First-principles data

| compound | symmetry | system | theory | result |
|---|---|---|---|---|
| GaCdAsSe | #160 | - | PET-OMat-S (machine-learned potential) | lowest optical phonon at the zone centre (negative if imaginary) 42.85 cm⁻¹ |
| PtRu₂Nb | #123 | - | PET-MAD-S 1.6 (machine-learned potential) | lowest optical phonon at the zone centre (negative if imaginary) 110.8 cm⁻¹ |
| Ni₂Co₅Fe | #139 | - | MACE-MPA-0 (machine-learned potential) | lowest optical phonon at the zone centre (negative if imaginary) 133.4 cm⁻¹ |
| Cd₄SbAsBr₂ | #82 | - | HSE06 hybrid DFT | lowest optical phonon at the zone centre (negative if imaginary) 23.96 cm⁻¹ |
| Mg₂Sr₂SiGe | #99 | ε_[110] = -0.75%, uniaxial | PET-OMAD-S (machine-learned potential) | lowest optical phonon at the zone centre (negative if imaginary) 94.21 cm⁻¹ |
| wurtzite magnesium selenide | #186 | ε_[11̄00] = +0.75%, uniaxial | PET-OMat-S+D3(BJ) (machine-learned potential) | lowest optical phonon at the zone centre (negative if imaginary) 51.72 cm⁻¹ |
| Al₃CuP₂Se₂ | #115 | - | PET-OMAD-S (machine-learned potential) | lowest optical phonon at the zone centre (negative if imaginary) 67.21 cm⁻¹; mean lattice thermal conductivity at 300 K 9.558 W/(m K); lattice thermal conductivity across the c axis at 300 K 11.76 W/(m K); lattice thermal conductivity along the c axis at 300 K 5.158 W/(m K); mean lattice thermal conductivity at 300 K with a single isotope of each element 9.731 W/(m K) |
| PtRhMnSc | #216 | - | MACE-MPA-0 (machine-learned potential) | lowest optical phonon at the zone centre (negative if imaginary) 124.2 cm⁻¹ |
| Mg3STe2 | P-3m1 | +2% biaxial strain in the (10-10) plane | PET-OMAD-S+D3(BJ) (machine-learned potential) | lowest optical phonon at the zone centre (negative if imaginary) 74.67 cm⁻¹ |
| Ni₂ZnCa₂ | #71 | +0.8% biaxial strain parallel to (100) | r2SCAN meta-GGA | lowest optical phonon at the zone centre (negative if imaginary) 98.42 cm⁻¹ |
| akimotoite (magnesium metasilicate) | #148 | sheared by +2.25% between the [112̄0] and [0001] axes | r2SCAN meta-GGA | lowest optical phonon at the zone centre (negative if imaginary) 287.1 cm⁻¹ |
| Ag2InGaSeTe3 | P1 | at 2 GPa | MACE-MPA-0 (machine-learned potential) | lowest optical phonon at the zone centre (negative if imaginary) 27.05 cm⁻¹ |
| strontium stannate | #63 | ε_[100] = +0.8%, uniaxial | r2SCAN meta-GGA | lowest optical phonon at the zone centre (negative if imaginary) 92.66 cm⁻¹; mean electronic relative permittivity 3.957; long-wavelength refractive index (mean over directions) 1.989 |
| Al₂MgBa₂As₄ | #12 | - | DFT (PBEsol) | lowest optical phonon at the zone centre (negative if imaginary) 48.56 cm⁻¹; mean lattice thermal conductivity at 300 K 1.914 W/(m K); mean lattice thermal conductivity at 300 K with a single isotope of each element 1.919 W/(m K) |
| Al₂Ir₃Zr₂ | #166 | in the Zr₂Ir₃In₂ lattice | DFT (PBEsol) | lowest optical phonon at the zone centre (negative if imaginary) 71.61 cm⁻¹ |
| Li2SnGeTe4 | Cm | - | SevenNet-0 (machine-learned potential) | lowest optical phonon at the zone centre (negative if imaginary) 36.56 cm⁻¹ |
| MgNiAs | #216 | - | PET-OMat-S (machine-learned potential) | lowest optical phonon at the zone centre (negative if imaginary) 177.7 cm⁻¹ |
| Mo₃WNb₄ | #123 | - | DFT (PBEsol) | lowest optical phonon at the zone centre (negative if imaginary) 61.22 cm⁻¹; resistivity from phonons at 300 K (in the basal plane) 4.291 μΩ cm; resistivity from phonons at 300 K (along c) 4.936 μΩ cm; electron-phonon coupling constant λ 0.276; electrons' mean free path at 300 K 15.62 nm |
| Li₃Cs₂I₅ | #12 | pressurized to 4 GPa | r2SCAN meta-GGA | lowest optical phonon at the zone centre (negative if imaginary) 40.76 cm⁻¹; mean electronic relative permittivity 3.539; long-wavelength refractive index (mean over directions) 1.881 |
| NiAs-type scandium monotelluride | - | ε_[112̄0] = +1.5%, uniaxial | HSE06 hybrid DFT | lowest optical phonon at the zone centre (negative if imaginary) 120.6 cm⁻¹ |
| Sc₃Cu₃SeS₅ | #157 | in the Cu₃Al₃SeS₅ lattice | PET-OMat-S (machine-learned potential) | lowest optical phonon at the zone centre (negative if imaginary) -52.30 cm⁻¹ |
| CuCNSe | P63mc | - | DFT (PBEsol) | lowest optical phonon at the zone centre (negative if imaginary) 21.00 cm⁻¹; mean lattice thermal conductivity at 300 K 3.813 W/(m K); lattice thermal conductivity across the c axis at 300 K 3.024 W/(m K); lattice thermal conductivity along the c axis at 300 K 5.391 W/(m K); mean lattice thermal conductivity at 300 K with a single isotope of each element 3.833 W/(m K) |
| Ga₂SSe₂ | #44 | - | PET-MAD-S 1.6+D3(BJ) (machine-learned potential) | lowest optical phonon at the zone centre (negative if imaginary) 82.78 cm⁻¹ |
| Sn₂ZnY | #129 | +1% biaxial strain parallel to (001) | DFT (PBEsol) | lowest optical phonon at the zone centre (negative if imaginary) 55.40 cm⁻¹ |
| C10H8ClP3 | P-1 | - | r2SCAN+D3(BJ) | lowest optical phonon at the zone centre (negative if imaginary) -25.03 cm⁻¹ |
| LaIrGa5 | P4/mmm | - | DFT (PBEsol) | lowest optical phonon at the zone centre (negative if imaginary) 74.75 cm⁻¹ |
| MoSnS₄ | #38 | - | r2SCAN+D3(BJ) | lowest optical phonon at the zone centre (negative if imaginary) 27.79 cm⁻¹ |
| Li2CdSnSeSTe2 | Cm | - | PET-MAD-S 1.6 (machine-learned potential) | lowest optical phonon at the zone centre (negative if imaginary) 50.81 cm⁻¹ |
| BaVO2H | P4/mmm | - | SevenNet-l3i5 (machine-learned potential) | lowest optical phonon at the zone centre (negative if imaginary) -584.2 cm⁻¹ |
| ZnPb₃S₃Te | #160 | - | PET-MAD-S 1.6 (machine-learned potential) | lowest optical phonon at the zone centre (negative if imaginary) 30.69 cm⁻¹ |
| AlLaBr₆ | #225 | - | PBEsol+SOC | lowest optical phonon at the zone centre (negative if imaginary) -31.10 cm⁻¹ |
| SnGeTiO₆ | #149 | - | SOGGA11 | lowest optical phonon at the zone centre (negative if imaginary) 107.0 cm⁻¹ |